Computed values

## HgMoO4 [C2/c], +2.4% uniaxial strain along [100], other dimensions held
HSE results
calculated smallest direct gap: 3.667 eV

## SOI2 [P21/m, #11]
HSE06+D3(BJ) results
calculated smallest direct gap: 2.104 eV